| Formula | Symmetry | Case | Theory | Remark | Result |
|---|---|---|---|---|---|
| tetragonal HfBa₃GeO₇ | #107 | - | vdW-DF-cx | doubtful: it includes the strain energy of another functional's geometry | formation energy per atom -3.0 eV per atom |
| interface between crystalline V₃TaC₄ and zirconia, with 2 O/nm² at the interface | - | - | r2SCAN meta-GGA | a learned potential made the glass | separated-electrode WF 5.290 eV; ideal work of separation with unrelaxed surfaces 2.654 J/m^2 |
| rhombohedral ZnPb₃S₂Se₂ | #160 | - | r2SCAN+SOC | - | average volume per atom 27 Å3/atom |
| monoclinic EuCmZrVO₆ | #8 | - | HSE06 hybrid DFT | - | calculated direct band gap 0.86 eV |
| rhombohedral MoS₂ | - | Mo on the S site, position 3a, x/a = 0, y/b = 0, z/c = 0.25 | r2SCAN+rVV10 with HSE06 band edges | - | E(+/0) - E_VBM 0.54 eV; E_CBM - E(+/0) 0.88 eV; E(0/-) - E_VBM 0.85 eV; E_CBM - E(0/-) 0.57 eV |
| S-Ge-Te-Se glass (28 at.% Ge, 22 at.% Te and 7 at.% Se, balance S) | - | - | r2SCAN+rVV10 | a learned potential made the glass; its conductivities tend to be high | k_min(300 K) in the Cahill-Pohl model 0.29 W/(m·K); Cahill minimum lattice thermal conductivity κ_min at high temperature 0.29 W/(m·K); P-wave velocity VP 2.40 km s⁻¹; transverse speed of sound 1.33 km s⁻¹ |
| niobium hafnium oxide glass (Hf/(Nb+Hf) = 0.46) | - | - | r2SCAN+rVV10 | a learned potential made the glass | harmonic heat capacity at 500 K 0.428 kJ/(kg K); harmonic heat capacity at 600 K 0.443 kJ/(kg K) |
| hexagonal SnMg₃ | #194 | - | r2SCAN meta-GGA | - | electronic density of states at the Fermi level N(EF) 0.45 per eV per atom |